Calculated properties

Task: estimate the r2SCAN result for Ba₂Sr₂MnFeTaWO₁₂ (R3) (remark: not an altermagnet).
Answer: current spin polarization along the optimal direction 0.00 %, max. AM spin splitting 0.00 eV and average altermagnetic (AM) splitting of opposite-spin bands 0.000 eV

Task: estimate the r2SCAN result for HfTiZn (P4/mmm).
Answer: N_5d(EF) of Hf in states/(eV·Hf atom) 0.70, N_3d(EF) of Ti in states/(eV·Ti atom) 1.20 and N_3d(EF) of Zn in states/(eV·Zn atom) 0.017

Q: What does r2SCAN give for SrNiH3 (P63/mmc)?
A: The formation energy from the elements is -0.45 eV atom⁻¹.

Q: What does r2SCAN with HSE06 band edges give for an O monovacancy in Cd₂BeO₃ (Cmc2₁) (site 4a at 0 0.41 0.16, in the growth that favours it most) (remark: further charges may be stable)?
A: The ΔHf (EF = E_VBM + Eg/2) is -0.53 eV.

Task: estimate the r2SCAN result for GdScGe2O7 (C2).
Answer: ΔE_hull 3 meV atom⁻¹, cohesive energy per atom 6.02 eV atom⁻¹ and D_calc 5.24 g/cc

Task: estimate the r2SCAN result for ZrTa₅Mo₆ (Immm).
Answer: R(450 nm) 48 %, R(550 nm) 50 %, R(633 nm) 53 % and R(650 nm) 54 %

Task: estimate the r2SCAN result for Ni5Sn (C2/m).
Answer: single-crystal elastic constant C46 -5.4 GPa

Q: What does r2SCAN+U give for NiIrSbO₆ (P4₂nm) (at 300 K)?
A: The frequency below which phonons contribute 50% of κL is 80 cm⁻¹ and the frequency below which phonons contribute 90% of κL is 155 cm⁻¹.

Q: What does r2SCAN give for the 99Ru Mössbauer spectrum of Ti4Ru3Al (Pmmm)?
A: The site-averaged isomer shift δIS (rel. to Ru metal) is 0.05 mm/s.

Q: What does r2SCAN give for a neutral C vacancy in TiMoC2 (R3m) (site 3a at 0 0 0.42, C-rich)?
A: The defect formation energy is 1.91 eV.

Q: What does r2SCAN+rVV10 give for a (100) slab of Cs₂ReO₃Cl₃ (Pnma) (terminated by Cs over O)?
A: The shift of the outer Cs atoms toward the vacuum, relative to the slab midplane is -0.13 angstrom.

Q: What does r2SCAN give for Sc₃Ni₂Cu (P4/mmm)?
A: The bulk resistivity times mean free path along the axis where the product is largest is 11.2 ×10⁻¹⁶ Ω m².

Task: estimate the r2SCAN result for V₄₈ON₃₀ (R-3) (no spin).
Answer: formation energy from the elements -1.15 eV atom⁻¹

Task: estimate the r2SCAN result for Li₂US₃ (C2/m).
Answer: calculated electronic band gap Eg with SOC included 0.00 eV

Task: estimate the r2SCAN+rVV10 result for amorphous C53H19Si19O9 at 2.348 g/cm³ (remark: a learned potential made the glass).
Answer: specific heat capacity in the harmonic approximation at 500 K 1.21 kJ/(kg K) and specific heat capacity in the harmonic approximation at 600 K 1.33 kJ/(kg K)

Task: estimate the r2SCAN result for a-TaZr (atomic ratio Ta:Zr = 53:47) (remark: a learned potential made the glass; some cells are partly ordered).
Answer: specific electrical resistance at 300 K (Kubo-Greenwood) 140 μΩ cm

Task: estimate the r2SCAN+rVV10 result for Gd₂Y₂CBr₅ (C2/m).
Answer: μ_0M_s 0.014 T and degree of spin polarisation at the Fermi energy 22 %

Q: What does r2SCAN give for Ga₂Al₄O₈(O₂) (Pnnm)?
A: The D_calc is 3.52 g/cc, the ΔE vs. competing phases is 111 meV atom⁻¹ and the cohesive energy per atom is 5.64 eV atom⁻¹.

Task: estimate the r2SCAN result for Cs₂TlTiOF₅ (I4mm).
Answer: ΔE_hull 0.0 meV atom⁻¹, cohesive energy per atom 4.60 eV atom⁻¹, D_calc 5.32 g/cc and formation enthalpy with spin-orbit coupling -3.047 eV atom⁻¹

Task: estimate the r2SCAN result for BaC₈ (P6/mmm).
Answer: atomic volume 12.5 Å3/atom

Task: estimate the PBEsol result for Ni₂P (dinickel phosphide) (Fm-3m).
Answer: formation energy from the elements -0.57 eV atom⁻¹
Experiment gives Ni2P (hexagonal, P-62m) a formation enthalpy of -184.9 kJ/mol, or -0.6388 eV/atom (298 K).

Task: estimate the SOGGA result for the (001) surface of LaZrCu (Cmcm) (9.9 Å film) (remark: doubtful: it includes the strain energy of another functional's geometry).
Answer: surface energy 1.33 J/m2

Task: estimate the r2SCAN result for Mg₃Au₃Ga₂ (C2/m).
Answer: bandwidth of hyperbolic dispersion 0.00 eV and mean imaginary part of the interband dielectric function from 800 to 2500 nm 62

Task: estimate the r2SCAN result for Tm4Os7Ge6 (Im-3m) (remark: 4f moments left out).
Answer: magnetic moment 0.00 μB/atom